DFT results

LaYPt (P4/nmm) by r²SCAN -> unit-cell volume 167.8 Å³, number of formula units Z 2
CrMoO6 (chromium molybdenum oxide) (P4/mbm) by PET-OMat-S (machine-learned potential) -> unit-cell volume 209.6 Å³, number of atoms in the cell 16, volume per atom 13.10 Å³
MnFeNi2 intermetallic (P4mm) by GGA-PBE -> unit-cell volume 44.00 Å³, number of formula units Z 1, volume per atom 11.00 Å³
LiGaSn intermetallic (F-43m) by GGA-PBE -> unit-cell volume (Z = 4) 270.8 Å³
FeZnSi2O6 (C2/c) by r2SCAN+U+rVV10 -> unit-cell volume (40 atoms) 446.0 Å³
Nb2Co3Mo intermetallic (R-3m) by r2SCAN+rVV10 -> unit-cell volume (hexagonal axes, 18 atoms) 242.3 Å³
TlCrSe2 (thallium chromium selenide) (R3m) by r²SCAN -> unit-cell volume (hexagonal axes, Z = 3) 283.2 Å³
NiK2IO6 (C2/m) by r²SCAN -> unit-cell volume (Z = 2) 308.6 Å³
Ca4Mn4Sn3Ge (calcium manganese tin germanide) (I4mm) by HSE (remark: not the ground state; doubtful) -> unit-cell volume 614.0 Å³, number of formula units Z 2
ferrous selenide (FeSe) (I-4m2) by r2SCAN+rVV10 -> unit-cell volume (Z = 2) 87.96 Å³
SnRbICl2 (P2_1/m) by r2SCAN+rVV10 -> unit-cell volume 348.2 Å³, number of atoms in the cell 10
Ir5Ni intermetallic (P4/mmm) by r2SCAN+rVV10 -> unit-cell volume 80.92 Å³, number of atoms in the cell 6, volume per atom 13.49 Å³
NiCoAl intermetallic (Cmcm) by PET-OMat-S (machine-learned potential) -> unit-cell volume 139.6 Å³, number of atoms in the cell 12
Cd31CmPTe23S8 (Cm) by r2SCAN+rVV10 -> unit-cell volume (128 atoms) 4070 Å³
Ca2RuNbO6 (calcium ruthenium niobium oxide) (C2/m) by r²SCAN -> unit-cell volume (20 atoms) 237.8 Å³
Ge2Se3 (P2_1/c) by optB86b-vdW -> unit-cell volume 521.4 Å³, number of atoms in the cell 20
YBiCr2O6 (yttrium bismuth chromium oxide) (R3) by GGA-PBE -> unit-cell volume (hexagonal axes, 30 atoms) 379.5 Å³
RhAl (R-3m) by DFT-LDA -> unit-cell volume (hexagonal axes) 77.03 Å³, number of atoms in the cell 6
RbHgSe (rubidium mercury selenide) (Pmm2) by r2SCAN+rVV10 -> unit-cell volume (6 atoms) 252.9 Å³
Ba2Cu2Cd2S5 (C2/m) by r²SCAN -> unit-cell volume 495.9 Å³, number of formula units Z 2
carborundum (SiC) (P-3m1) by GFN1-xTB (tight binding) -> unit-cell volume (Z = 4) 91.92 Å³
FeCo2Pt intermetallic (I-4m2) by r²SCAN -> unit-cell volume (Z = 2) 99.20 Å³, volume per atom 12.40 Å³
BaY2Se3 (barium yttrium selenide) (P-3m1) by r²SCAN -> unit-cell volume (6 atoms) 163.3 Å³, volume per atom 27.22 Å³
Mo2CuAl5 (P4/mmm) by r²SCAN -> unit-cell volume 115.9 Å³, number of formula units Z 1